DFT results

Rh2S3 (space group Pbcn), S 2p core level, reference: 2H-TaS2, in space group 194; r2SCAN; VBM-referenced binding energy (BE) 161.90 eV; chemical shift of the core level 1.09 eV; initial-state shift 1.26 eV; screening contribution to ΔE_B -0.17 eV
RbSmMgS3 (space group P21/m, no. 11), XPS Mg 2p3/2 signal; HSE06; VBM-referenced binding energy (BE) 48.75 eV
Al2Ge2O7 (space group C2/c, no. 15), XPS Ge 3d signal, reference: germanium, in space group 227; r2SCAN; VBM-referenced binding energy (BE) 28.84 eV; chemical shift of the core level -0.52 eV; initial-state shift -1.97 eV; screening contribution to ΔE_B 1.45 eV
wurtzite CdSe, XPS Cd 3d5/2 signal; HSE06; VBM-referenced binding energy (BE) 401.70 eV
rocksalt NiO, XPS Ni 2p3/2 signal; r2SCAN+U; VBM-referenced binding energy (BE) 855.97 eV
GaP, XPS P 2p3/2 signal; HSE06; VBM-referenced binding energy (BE) 127.98 eV
La3NbO7 (space group Cmcm), La 3d5/2 core level; HSE06; VBM-referenced binding energy (BE) 826.81 eV
ordered Hf0.75Ti0.25O2 (space group I-42m, no. 121), XPS Ti 2p signal, reference: titanium, in space group 194; r2SCAN; VBM-referenced binding energy (BE) 455.07 eV; chemical shift of the core level 1.27 eV; initial-state shift -0.69 eV; screening contribution to ΔE_B 1.96 eV
ceria (CeO2), XPS O 1s signal; HSE06; VBM-referenced binding energy (BE) 525.69 eV
Ba3Y4O9 (space group R32, no. 155), XPS Y 3d signal, reference: yttrium, in space group 194; r2SCAN; VBM-referenced binding energy (BE) 154.34 eV; chemical shift of the core level -1.46 eV; initial-state shift -3.79 eV; screening contribution to ΔE_B 2.33 eV